Calculated properties

At the r2SCAN meta-GGA level, SrPdIn4 (space group Cmcm, no. 63) shows a shear modulus of 28.2 GPa, a Young's modulus of 72.4 GPa, a Poisson ratio of 0.29, a density of 7.33 g/cm³, a hydrostatic bulk modulus of 56.0 GPa and a universal anisotropy index of 0.51.

According to r2SCAN meta-GGA, MgMn2B6 (space group Immm, no. 71) has a shear modulus of 119 GPa, a Young's modulus of 293 GPa, a Poisson ratio of 0.23, a density of 4.15 g/cm³, a hydrostatic bulk modulus of 176 GPa and a universal anisotropy index of 1.5.

At the r2SCAN meta-GGA level, Ba2RhPtIn4 (space group Amm2, no. 38) shows a shear modulus of 24.7 GPa, a Young's modulus of 63.4 GPa, a Poisson ratio of 0.28, a density of 8.06 g/cm³, a hydrostatic bulk modulus of 42.7 GPa and a universal anisotropy index of 1.2.

At the r2SCAN+rVV10 level, Sr2InS4 (space group P-1, no. 2) shows a shear modulus of 20.0 GPa, a Young's modulus of 51.6 GPa, a Poisson ratio of 0.29, a density of 3.95 g/cm³, a hydrostatic bulk modulus of 41.0 GPa and a universal anisotropy index of 1.0.

At the r2SCAN meta-GGA level, YRuIr (space group Imma, no. 74) shows a shear modulus of 58.1 GPa, a Young's modulus of 159 GPa, a Poisson ratio of 0.36, a density of 11.9 g/cm³, a hydrostatic bulk modulus of 194 GPa and a universal anisotropy index of 0.48.

At the r2SCAN meta-GGA level, Ni7ZnSb2 (space group I4/mmm, no. 139) shows a shear modulus of 52.1 GPa, a Young's modulus of 140 GPa, a Poisson ratio of 0.35, a density of 8.74 g/cm³, a hydrostatic bulk modulus of 150 GPa and a universal anisotropy index of 2.2.

According to r2SCAN meta-GGA, CoNiAs2 (space group P-3m1, no. 164) has a shear modulus of 65.4 GPa, a Young's modulus of 172 GPa, a Poisson ratio of 0.31, a density of 8.06 g/cm³, a hydrostatic bulk modulus of 152 GPa and a universal anisotropy index of 0.16.

At the r2SCAN meta-GGA level, LaAg8Sn4 (space group I4/mcm, no. 140) shows a shear modulus of 25 GPa and a Young's modulus of 67 GPa.

According to r2SCAN meta-GGA, Sr3SbBO3 (space group P63/mmc, no. 194) has a shear modulus of 39 GPa and a Young's modulus of 95 GPa.

According to r2SCAN+U, delafossite CuFeO2 (space group R-3m, no. 166) has a shear modulus of 50 GPa and a Young's modulus of 135 GPa.

At the r2SCAN+U level, Rb2Fe2TiMo6O24 (space group P-1, no. 2) shows a shear modulus of 17 GPa and a Young's modulus of 42 GPa.

According to r2SCAN meta-GGA, ordered PaSe0.8S0.2 (space group R-3m, no. 166) (spin polarisation off) has a shear modulus of 41.6 GPa and a Young's modulus of 112 GPa.

According to r2SCAN meta-GGA, VCoPt2 (space group P4/mmm, no. 123) has a shear modulus of 127 GPa and a Young's modulus of 318 GPa.

At the r2SCAN meta-GGA level, Ti4ZnGa11 (space group P4mm) shows a shear modulus of 75.1 GPa, a Young's modulus of 184 GPa, a Poisson ratio of 0.23, a density of 6.94 g/cm³, a hydrostatic bulk modulus of 112 GPa and a universal anisotropy index of 0.08.

At the r2SCAN meta-GGA level, ZrTaAl4 (space group F-43m, no. 216) shows a shear modulus of 100 GPa, a Young's modulus of 242 GPa, a Poisson ratio of 0.21, a density of 6.37 g/cm³, a hydrostatic bulk modulus of 140 GPa and a universal anisotropy index of 0.03.

According to r2SCAN meta-GGA, PdAgZn14 (space group P4/mmm, no. 123) has a shear modulus of 23.6 GPa, a Young's modulus of 65.8 GPa, a Poisson ratio of 0.39, a density of 8.27 g/cm³, a hydrostatic bulk modulus of 101 GPa and a universal anisotropy index of 0.25.

At the r2SCAN meta-GGA level, Mn2CoZn (space group P4mm, no. 99) shows a shear modulus of 68.8 GPa, a Young's modulus of 171 GPa, a Poisson ratio of 0.24, a density of 7.46 g/cm³, a hydrostatic bulk modulus of 109 GPa and a universal anisotropy index of 1.9.

According to r2SCAN meta-GGA, CrRh2Ir4 (space group P-31m, no. 162) has a shear modulus of 168 GPa and a Young's modulus of 425 GPa.

According to r2SCAN+rVV10, ordered GeSe0.5S0.5 (space group P21/m, no. 11) has a shear modulus of 19 GPa and a Young's modulus of 46 GPa.

At the r2SCAN meta-GGA level, BaGa2SiS6 (space group P1, no. 1) shows a shear modulus of 19.9 GPa, a Young's modulus of 50.6 GPa, a Poisson ratio of 0.27, a density of 3.55 g/cm³, a hydrostatic bulk modulus of 36.2 GPa and a universal anisotropy index of 1.5. When BaGa2SiS6 (trigonal, R3) is measured, the density is 3.622 g/cm³ (calculated from lattice parameters, X-ray).

At the r2SCAN meta-GGA level, FeSbTe (space group P21/c) shows a shear modulus of 63 GPa and a Young's modulus of 145 GPa.

At the r2SCAN meta-GGA level, Mn3TiSe6 (space group R3, no. 146) shows a shear modulus of 25.0 GPa, a Young's modulus of 67.0 GPa, a Poisson ratio of 0.34, a density of 5.34 g/cm³, a hydrostatic bulk modulus of 69.2 GPa and a universal anisotropy index of 0.08.

According to r2SCAN meta-GGA, Ba2Ir2Al3 (space group C2/m, no. 12) has a shear modulus of 35.2 GPa, a Young's modulus of 91.1 GPa, a Poisson ratio of 0.29, a density of 7.50 g/cm³, a hydrostatic bulk modulus of 71.9 GPa and a universal anisotropy index of 1.4.

According to r2SCAN meta-GGA, Ca2Rh2Si (space group C2/c, no. 15) has a shear modulus of 30.4 GPa, a Young's modulus of 80.9 GPa, a Poisson ratio of 0.33, a density of 5.19 g/cm³, a hydrostatic bulk modulus of 78.5 GPa and a universal anisotropy index of 0.52.